Calculated properties

tetragonal Ca-In-Ga compound Ca2In5Ga [I4/mmm] by r2SCAN => electric field gradient V_zz at Ca 0.14 ×10²¹ V/m², η_Q(Ca) 0.74, absolute value of the nuclear quadrupole coupling constant of calcium 0.134 MHz, frequency of the uppermost Ca NQR line 0.027 MHz, electric field gradient V_zz at Ga 4.09 ×10²¹ V/m², η_Q(Ga) 0.00
monoclinic Sr6RuIr2O12 (strontium ruthenium iridium oxide) [C2/m] by r2SCAN => electric field gradient V_zz at Ru -3.41 ×10²¹ V/m², η_Q(Ru) 0.00, absolute value of the nuclear quadrupole coupling constant of ruthenium 37.9 MHz, frequency of the uppermost Ru NQR line 11.4 MHz